r2SCAN+rVV10 with HSE06 band edges gives a vacancy on the nitrogen sublattice in C20H10BF2N3S4 (P-1) (site 2i at 0.26 0.86 0.28) an acceptor level (0/1−) above E_v of 1.09 eV and an acceptor level (0/1−) below E_c of 1.30 eV.
GGA-PBEsol predicts that NiCoFe2 (P-6m2) has a mean density of states in a window of roughly ±0.2 eV centred on E_F of 1.338 states/eV per atom, a mean Fermi speed of 2.271 10⁵ m/s, a spin polarisation in the vicinity of the Fermi level of -24.01 % and a largest on-site spin moment of 2.236 μB.
HSE06+SOC predicts that holes in CaAl2As2O7 (R32) (remark: The holes are so heavy that they may hop rather than move in bands, which the calculation assumes) has a Seebeck coefficient at 600 K and a carrier concentration of 1e+18 cm⁻³ of 837 μV/K, a Seebeck coefficient at 600 K and a carrier concentration of 1e+19 cm⁻³ of 639 μV/K, a Seebeck coefficient at 600 K and a carrier concentration of 1e+20 cm⁻³ of 441 μV/K and a Seebeck coefficient at 600 K and a carrier concentration of 1e+21 cm⁻³ of 245 μV/K.
LDA predicts that Sc3Cd2In (P4/mmm) (remark: doubtful: it includes the strain energy of another functional's geometry) has an E_form of -0.42 eV atom⁻¹.
HSE gives Ir in place of Ni at the interface of NiSi(001) on Si(001) (1.12×10¹⁴ per cm²) (remark: the contact is strongly strained; an idealized interface; the same calculation in r2SCAN failed its lab check) a relative energy (substituting for Ni in atomic layer 3 of NiSi, vs. main interface site) of 0.05 eV, a ΔE vs. main interface site (Ni site, NiSi atomic layer 4) of 0.00 eV and an energy at the Ni site in bulk NiSi relative to the main interface site of 0.07 eV.
r²SCAN predicts that ZnSc3N (Cmcm) has a magnetic moment of 0.16 μ_B/atom.
r²SCAN gives Rh6CaSe8 (R-3) a σ_abs/V for a small spherical nanoparticle in water at λ = 400–700 nm of 17 μm²/μm³ and a σ_abs/V for a small spherical nanoparticle in water at λ = 700–1350 nm of 5.3 μm²/μm³.
HSE predicts that Rh on Zr's site in amorphous ZrO2 (mean over sites) (remark: this method missed its lab check; a learned potential made the glass) has a vertical transition level (-1 → 0) relative to the valence band maximum of 1.04 eV, a vertical defect level below E_c, charge state -1 to 0 of 4.16 eV, a vertical transition level (-1 → -2) relative to the valence band maximum of 5.04 eV, a vertical defect level below E_c, charge state -1 to -2 of 0.16 eV, a vertical transition level (-2 → -1) relative to the valence band maximum of 1.88 eV and a vertical defect level below E_c, charge state -2 to -1 of 3.33 eV.
Boltzmann equation in r2SCAN, with Sr's mass set to 40.1 predicts that SrCaO2 (R-3m) (temperature: 300, grain: 20, mass of: Sr, mass: 40.1) has an orientation-averaged phonon thermal conductivity at 300 K from the Boltzmann transport equation using r²SCAN and a modified mass for one element of 13.45 W m⁻¹ K⁻¹, a r2SCAN Boltzmann-transport lattice thermal conductivity κ_l along the best-conducting direction at 300 K after mass substitution on one element of 14.32 W m⁻¹ K⁻¹, a lattice thermal conductivity along the least conductive direction at 300 K (BTE, r2SCAN, one element's atomic mass modified) of 13.01 W m⁻¹ K⁻¹, a lattice thermal conductivity anisotropy κ_max/κ_min at 300 K with one element's mass changed (BTE, r2SCAN) of 1.10, a mean phonon thermal conductivity of the isotopically pure crystal at 300 K from the Boltzmann transport equation in r2SCAN, with the mass of one element altered of 13.70 W m⁻¹ K⁻¹ and a mean relative phonon linewidth at 300 K (BTE, r2SCAN, one element's mass changed) of 2.03 %.
r²SCAN gives Ta8NiSe8 (Pnma) an E_form of -0.75 eV atom⁻¹.
r²SCAN predicts that Zn2GeSiAs4 (I-42m) has a stiffness coefficient c11 of 113 GPa, a stiffness coefficient c12 of 52.7 GPa, a stiffness coefficient c13 of 52.4 GPa, a stiffness coefficient c33 of 119 GPa, a stiffness coefficient c44 of 57.5 GPa and a stiffness coefficient c66 of 59.6 GPa.
r2SCAN with HSE06 band edges predicts that a vanadium atom occupying a lithium lattice site in Mo3InLiO8 (P3m1) (in the growth that favours it most) (remark: further charges may be stable) has an E_form at the VBM (q = +2) of -1.91 eV and an E_form at the VBM (q = +1) of -0.69 eV.
r2SCAN with HSE06 band edges predicts that K on Ba's site in Ba2InSbO6 (Fm-3m) (remark: further charges may be stable) has a no-phonon line energy for electron trapping by the defect in charge state 0 of 2.04 eV, a lattice reorganization energy λ (e⁻ capture, initial q = 0) of 0.90 eV, a mean phonon energy ħω for electron capture at q = 0 of 49 meV, a lower bound on the Huang–Rhys factor S for electron capture in charge state 0 of 18.5, a classical energy barrier to non-radiative electron capture by the defect in charge state 0 of 0.37 eV and an emission maximum assuming radiative electron capture by a center of charge 0 of 1.15 eV.
GGA-PBEsol gives B substituting for Si in orthorhombic Ba2SiO4 (Pnma) (1 in 4) a calculated largest E_g near the Fermi energy of 4.345 eV and a calculated electronic gap between occupied and empty levels of 0.031 eV.
r²SCAN gives Ti2MnPt2CuAl2 (P-4m2) a size of the spin moment per manganese atom with spin-orbit interaction included of 3.41 μB.
r2SCAN+rVV10 predicts that 2H delafossite AlAgO2 has a bulk modulus K of 180 GPa.
r2SCAN+SOC predicts that LaSBr (P21/c) has a spin-orbit-induced spin splitting in the valence band of 0.00 meV, a k-linear spin-splitting coefficient of the valence band of 0.00 eV Å, a CB spin splitting of 0.00 meV and a spin-splitting coefficient α_CB of 0.00 eV Å.
r²SCAN predicts that the (001) surface of PrNi (Cmcm) (ending in PrNi over PrNi) has a displacement of surface praseodymium atoms away from the middle of the slab of -0.03 Å and a displacement of surface nickel atoms away from the middle of the slab of -0.30 Å.
r2SCAN+rVV10 predicts that I4/mmm In(101) on Ibam V6Si5(110), fit 4 has a work of interfacial separation of 2.04 J m-2, a shortest film–substrate distance of 2.77 Å and a work function of In minus that of V6Si5 of -0.971 eV.
r2SCAN+rVV10 predicts that C24H22K2O12P4 (P-1) has a B/G of 2.73, a longitudinal sound velocity of 4.21 km s⁻¹, a shear-wave speed c_s of 2.09 km s⁻¹, a Debye sound velocity v_D of 2.34 km s⁻¹, a Θ_D of 323 K and a minimum phonon thermal conductivity of 1.0 W m⁻¹ K⁻¹.
r²SCAN predicts that PbZnCa (P63/mmc) has an E_form of -0.45 eV atom⁻¹.
r²SCAN predicts that AlLaCa (P63/mmc) has a Ca 3d PDOS at E_F (states/eV/Ca atom) of 0.091, a La 5d PDOS at E_F (states/eV/La atom) of 0.28, a La 4f PDOS at E_F (states/eV/La atom) of 0.026 and an Al 3p PDOS at E_F (states/eV/Al atom) of 0.13.
LDA predicts that SnPTe3 (R-3) has a mean density of states in a window of roughly ±0.2 eV centred on E_F of 0.155 states/eV per atom.
r²SCAN predicts that a (0 0 1)-oriented surface of Ru2BaGe2 (Fddd) (outermost layer 2 Ru, subsurface BaGe2 and, on the other side, outermost layer BaGe2, subsurface 2 Ru) has an average surface energy of the two slab faces of 1.81 J m-2 and a mean direction-averaged surface stress (tensile positive) of 1.2 N/m.
r²SCAN predicts that AgSr2GeSi2 (Fmmm) has an electric field gradient V_zz at Ag of 14.3 ×10²¹ V/m², an EFG asymmetry (Ag) of 0.33, an electric field gradient V_zz at Ge of 4.81 ×10²¹ V/m², an EFG asymmetry (Ge) of 0.54, a Ge NQCC (absolute value) of 22.8 MHz and a highest NQR transition frequency for Ge of 3.71 MHz.
r²SCAN gives a (0001)-oriented surface of OsW2N (P63/mmc) a surface energy γ of 2.66 J m-2.
r²SCAN predicts that Ir4ScSr (F-43m) has a Sr 4d PDOS at E_F (states/eV/Sr atom) of 0.14, a Sc 3d PDOS at E_F (states/eV/Sc atom) of 0.31 and an Ir 5d PDOS at E_F (states/eV/Ir atom) of 1.22.
r2SCAN+rVV10 shifted to the HSE06 gap gives InSeO3Cl (Pbca) a refractive index n_a at 589 nm of 2.01, a n_b(589 nm) of 1.91 and a n_c(589 nm) of 1.84.
r²SCAN gives Tl2SnO3 (Pnma) a number of electrons in occupied 5p states per Sn atom of 0.9, a centroid of the occupied Sn 5p PDOS (E_VBM = 0) of -4.35 eV, a number of electrons in occupied 2p states per O atom of 5.0 and a centroid of the occupied O 2p PDOS (E_VBM = 0) of -2.95 eV.
r2SCAN with HSE06 band edges gives HfN on ZnSe(110) (remark: this method failed a lab check: a barrier's change between two contacts on one III–V crystal; this method failed a lab check: a barrier's change between two nitrides or other such compounds on Si or Ge) an n-type SBH of 0.827 eV and a p-type SBH of 1.46 eV.
GGA-PBEsol gives a (3 1 1)-oriented surface of Ga2CoW3C (Fd-3m) (no spin) a surface energy γ of 2.60 J m-2.
r2SCAN+U gives PuYRbBr6 (P-31c) a size of the spin moment per plutonium atom with spin-orbit interaction included of 5.38 μB and a net spin magnetic moment including spin–orbit interaction of 5.86 μB per formula unit.